compound, symmetry, method, states at the Fermi level [per eV per atom]
ThCu5Sn, "Pnma, no. 62", r²SCAN, 0.29
MnCo5Zn2, "I4/mmm, no. 139", r²SCAN, 0.44
BaCrC, "P4/nmm, no. 129", r²SCAN+rVV10, 0.44
Y2NiIr4Ge3, "P-4m2, no. 115", r²SCAN, 0.49
Y2Pt2Ga, Immm, r²SCAN, 0.50
TaNb6Zn, "Amm2, no. 38", r²SCAN, 1.06
Zr6PtC4, "Cmcm, no. 63", r²SCAN, 0.29
Mg5Ir2AgIn2, "P4/mbm, no. 127", r²SCAN, 0.28